DFT results

r²SCAN with HSE06 band edges gives a missing nitrogen atom in indium nitride (F-43m, cubic) (in equilibrium with the host's decomposition products) a formation energy at the VBM for charge state +1 of -0.07 eV and a formation energy at the VBM for charge state 0 of 0.39 eV.